With mBJ, we obtain for BaSrZnN2 (space group I4mm) a computed lowest direct bandgap of 1.492 eV.
Calculations on K2LaSbTe3S (space group Pm) with evGW@r²SCAN yield a computed lowest direct bandgap of 2.724 eV.
Calculations on ferruccite (NaBF4) (space group Cmcm) (-1.2% uniaxial strain along [001]) with HSE06@PBE yield a computed lowest direct bandgap of 10.61 eV.
Experiment gives GeSe2 (P21/c) a band gap of 2.5 eV (crystalline). Calculations on GeSe2 (space group P4_12_12) with HSE06 hybrid DFT yield a computed lowest direct bandgap of 2.465 eV.